First-principles data

Compound & Symmetry & Functional & Largest static d for like polarisations [pm/V] & Powder-averaged static d [pm/V] \\
\hline
Y2Be3B6O15 & Cc & r2SCAN, static, by perturbation theory & 3.05 & 1.73 \\